Compound  Symmetry  Case  Method  Result
BiInBa2O  P2_1/m  -  r2SCAN+rVV10  Ba RMS displacement per axis at 298 K 0.115 angstrom; In RMS displacement per axis at 298 K 0.116 angstrom; Bi RMS displacement per axis at 298 K 0.115 angstrom; O RMS displacement per axis at 298 K 0.118 angstrom
Zn2CaF6  P-31m  (10-11) surface plane  r2SCAN  γ_surf 0.6 J/m^2
B1 ZnO  -  conduction electrons  HSE06 with spin–orbit coupling  Seebeck coefficient (1e+18 cm⁻³ doping, 300 K) -305 μV K⁻¹; Seebeck coefficient (1e+19 cm⁻³ doping, 300 K) -129 μV K⁻¹; Seebeck coefficient (1e+20 cm⁻³ doping, 300 K) -33 μV K⁻¹
LiCu5Nb2S8  I-4m2  -  r2SCAN  mean atomic volume 21 Å^3/atom